Simulation summary

| Formula | Symmetry | System | Functional | Remark | Result |
|---|---|---|---|---|---|
| BaLa2CoO5 | Immm | - | r²SCAN+U | - | compression modulus 120 GPa |
| Ba<sub>2</sub>MnO<sub>4</sub> | I4/mmm, No. 139 | - | r²SCAN+U | - | r.m.s. amplitude of thermal vibration of Ba along the c-axis at T = 298 K 0.069 Å; Ba RMS displacement ⊥ c at 298 K 0.072 Å; r.m.s. amplitude of thermal vibration of Mn along the c-axis at T = 298 K 0.057 Å; Mn RMS displacement ⊥ c at 298 K 0.075 Å; r.m.s. amplitude of thermal vibration of O along the c-axis at T = 298 K 0.081 Å; O RMS displacement ⊥ c at 298 K 0.085 Å |
| barium tetragermanate(10-10) | P321, No. 150 | O-terminated, with GeO beneath, from the bulk band edges | DFT-r2SCAN | - | surface ionization energy 8.42 eV |
| film of Cu<sub>2</sub>O(111) [Pn-3m] on CaNb<sub>2</sub>O<sub>6</sub>(100) [Pbcn] | - | - | r²SCAN+rVV10 | - | ideal work of separation 0.78 J m⁻²; d<sub>min</sub> (film–substrate) 1.88 Å; interfacial dipole shift 2.31 eV |
| SnMoS<sub>4</sub> | I4<sub>1</sub>md, No. 109 | - | PBEsol+DMFT | - | largest persistent d-electron local moment in the paramagnet 0.672 μ_B; maximum short-time (τ = 0) d-shell moment 1.888 μ_B; quasiparticle mass renormalization 1.454 |
| Cu<sub>3</sub>Cd | Pm-3m, No. 221 | using the Au<sub>3</sub>Cd cell parameters | DFT-HSE06 | - | calculated band gap E<sub>g</sub> 0.00 eV |
| Na2PbI4 | Cmmm | Eu on Na's site | DD-RSH-CAM | - | ε(3-/4-) − E<sub>v</sub> 4.32 eV; E<sub>c</sub> − ε(3-/4-) 0.07 eV |
| Sr<sub>2</sub>LiCuP<sub>2</sub> | Pmm2, No. 25 | - | DFT-r2SCAN | - | formation energy per atom -1.00 eV atom⁻¹ |
| ZrCo<sub>2</sub>Cu | P4/mmm, No. 123 | - | DFT-r2SCAN | - | volume per atom 13.1 A^3/atom |
| Ba3CaRu2O9 | P-3m1 | - | DFT-HSE06 | - | calculated band gap E<sub>g</sub> 2.57 eV |
| Ti<sub>2</sub>FeGe<sub>2</sub> | P4/mbm, No. 127 | - | DFT-r2SCAN | - | relative change in magnetic moment per unit volumetric strain, (dM/M)/(dV/V) 1.13; bulk modulus under hydrostatic loading 140 GPa |
| K<sub>2</sub>NaRhBr<sub>6</sub> | P2<sub>1</sub>/c, No. 14 | - | r²SCAN+rVV10 | - | abs(C<sub>Q</sub>) for Na 0.215 MHz; position of the highest-frequency peak in the sodium NQR spectrum 0.116 MHz; principal EFG component V<sub>zz</sub> at the Rh site 0.64 ×10²¹ V/m²; EFG asymmetry parameter η at the Rh site 0.60 |
| Ce<sub>2</sub>UTaN<sub>6</sub> | P2<sub>1</sub>/c, No. 14 | - | DFT-r2SCAN | - | calculated width of the forbidden gap in the insulating spin sub-band 1.43 eV |
| MgGeP<sub>2</sub>(110) [I-42d] on top of AgAlS<sub>2</sub>(110) [I-42d] | - | - | r²SCAN+rVV10 | not checked against measurements | valence-band offset (MgGeP<sub>2</sub> minus AgAlS<sub>2</sub>) 0.65 eV; conduction-band offset (MgGeP<sub>2</sub> minus AgAlS<sub>2</sub>) -0.19 eV |
| Cr<sub>4</sub>SiS<sub>8</sub> | F-43m, No. 216 | - | DFT-r2SCAN | - | phonon mean-free-path at a normalised accumulated thermal conductivity of 0.5 at room temperature (Peierls–Boltzmann equation, r²SCAN) 196.7 nm; four-phonon scattering rate of heat-carrying phonons normalized to their total rate at room temperature (Boltzmann equation, r2SCAN functional) 3.8 % |
| tellurium(IV) oxide | P2<sub>1</sub>2<sub>1</sub>2<sub>1</sub>, No. 19 | - | r²SCAN+rVV10 | - | ε<sub>STH</sub> − ε<sub>VBM</sub> 1.06 eV; self-trapping energy E<sub>ST</sub> of a hole 0.35 eV |